DFT results

Compound  Symmetry  Case  Functional  Remark  Result
monoclinic scandium oxide  -  Cl at the O position, site 2a at 0 0 0  r2SCAN with HSE06 band edges  further charges may be stable  unpaired electrons (charge +1) 0.00; unpaired electrons (charge 0) 1
tetragonal ordered Mg$_{0.25}$Hg$_{0.25}$Zn$_{0.5}$S  I$\bar{4}$2m  Li at the Zn position  r2SCAN with HSE06 band edges  -  unpaired electrons (charge +1) 0.00; unpaired electrons (charge 0) 1; unpaired electrons (charge -1) 0.00
Cu2O  Pn-3m  Zn on Cu's site  r2SCAN with HSE06 band edges  further charges may be stable  unpaired electrons (charge +1) 0.00; unpaired electrons (charge 0) 1
monoclinic hafnium(IV) nitride  C2/m  N self-interstitial  r2SCAN with HSE06 band edges  further charges may be stable  unpaired electrons (charge +3) 0.00; unpaired electrons (charge +2) 1; unpaired electrons (charge 0) 1; unpaired electrons (charge -1) 0.00
CaMgB14  Imma  Mg vacancy  r2SCAN with HSE06 band edges  -  unpaired electrons (charge +2) 0.00; unpaired electrons (charge +1) 1; unpaired electrons (charge 0) 0.00; unpaired electrons (charge -1) 1; unpaired electrons (charge -2) 0.00
zinc-blende GeSi  F-43m  interstitial Cr  r2SCAN with HSE06 band edges  -  unpaired electrons (charge +1) 5; unpaired electrons (charge 0) 4
tetragonal La$_{2}$O$_{5}$Pd$_{2}$  P4$_{2}$/m  La monovacancy  r2SCAN with HSE06 band edges  further charges may be stable  unpaired electrons (charge -2) 1; unpaired electrons (charge -3) 0.00
theta-Al2O3  C2/m  Si on Al's site, site 4i at 0.09 0 0.3  r2SCAN with HSE06 band edges  further charges may be stable  unpaired electrons (charge +1) 0.00; unpaired electrons (charge 0) 1
monoclinic ordered Sr$_{0.2}$Ca$_{0.8}$O  C2/m  Mn at the Ca position, site 4i at 0.4 0 0.6  r2SCAN with HSE06 band edges  -  unpaired electrons (charge +2) 3; unpaired electrons (charge +1) 4; unpaired electrons (charge 0) 5
C20H10BF2N3S4  P-1  O on F's site, site 2i at 0.4 0.78 0.13  r2SCAN+rVV10 with HSE06 band edges  -  unpaired electrons (charge 0) 1; unpaired electrons (charge -1) 0.00
orthorhombic ordered CdTe$_{0.75}$Se$_{0.25}$  Pmm2  antisite Se on the Cd sublattice, site 1a at 0 0 0  r2SCAN+rVV10 with HSE06 band edges  further charges may be stable  unpaired electrons (charge +1) 1; unpaired electrons (charge 0) 0.00; unpaired electrons (charge -2) 0.00
rhombohedral ordered Mg$_{0.5}$Zn$_{0.5}$Se$_{0.5}$S$_{0.5}$  R3m  Mg monovacancy  r2SCAN with HSE06 band edges  -  unpaired electrons (charge +2) 0.00; unpaired electrons (charge -1) 1; unpaired electrons (charge -2) 0.00